First-principles data

formula  symmetry  system  observed  functional  electronic specific-heat coefficient γ [mJ/(mol K²)]
orthorhombic CoB  Cmcm  -  CoB (Pnma): Sommerfeld coefficient = 0.66 mJ/(mol K²)  PBEsol+DMFT  1.966
NbMoCo8Al2  P3m1  -  -  PBEsol+DMFT  68.83
LaFeSi2  P21/m  -  -  PBEsol+DMFT  5.004
tetragonal Ni5Al  P4/mmm  -  -  PBEsol+DMFT  50.736
hexagonal LaRu  P63/mmc  (11-20) face, 4.9 Å slab  -  PBEsol+DMFT  4.178
V2SbS  R3m  -  -  PBEsol+DMFT  19.632
monoclinic ZrTaNb  Cm  -  -  PBEsol+DMFT  9.783
tetragonal RhCo2  P4/nmm  -  -  PBEsol+DMFT  40.50
hexagonal Ti4AlC2O  P-6m2  fixed Ti4GaC2O cell  -  PBEsol+DMFT  8.928
Ta2TiWCo8  P-4m2  -  -  PBEsol+DMFT  79.82
tetragonal Zr3V3C5N  P4/mmm  fixed Ti3V3C5N cell  -  PBEsol+DMFT  16.69
tetragonal Co2Al3  I4/mmm  (001) face, 14.1 Å slab  -  PBEsol+DMFT  21.685
VPt  P4/mmm  -1% uniaxial strain along [001]  -  PBEsol+DMFT  4.534
tetragonal FeCo8  I4/mmm  ε_[100] = -1.6%, uniaxial  -  PBEsol+DMFT  100.08
orthorhombic NbWO4  Cmmm  -  -  PBEsol+DMFT  7.440
trigonal NiSbTe  P3m1  -  -  PBEsol+DMFT  3.216
orthorhombic Pd4Ag  Immm  -  -  PBEsol+DMFT  21.570
ScTiAu2  Pmm2  1 + 1 superlattice  -  PBEsol+DMFT  12.684
monoclinic Rh2Co3Ni  C2/m  -  -  PBEsol+DMFT  71.28
orthorhombic HfTi2O  Cmmm  (100) face, 6.9 Å slab  -  PBEsol+DMFT  16.216
tetragonal MnFeS2  P-4m2  -  -  PBEsol+DMFT  42.84
CrRh2  P63/mmc  -1% biaxial strain in the (11-20) plane  -  PBEsol+DMFT  6.882
orthorhombic Rh3AsP  I212121  +0.8% biaxial strain parallel to (100)  -  PBEsol+DMFT  6.175
tetragonal ScRuCoP2  I-4m2  (100) face, 3.8 Å slab  -  PBEsol+DMFT  7.850
trigonal VSn3Se8  P-3m1  -  -  PBEsol+DMFT  45.40
hexagonal Co3Ni  P-6m2  P = 8 GPa  -  PBEsol+DMFT  49.08
tetragonal Co5Pd  P4/mmm  (110) face, 3.6 Å slab  -  PBEsol+DMFT  258.18
orthorhombic TaNbAsN  Pmm2  -  -  PBEsol+DMFT  0.456
trigonal Hf3Zr2NbN6  P3m1  -  -  PBEsol+DMFT  11.36
NiAlP  -  (110) film, about 12 Å thick (on the ordered crystal's own axes)  -  PBEsol+DMFT  1.680
orthorhombic Ti2IrSi2  Immm  -  -  PBEsol+DMFT  11.915
rhombohedral V2O3  -  -  -  PBEsol+DMFT  80.00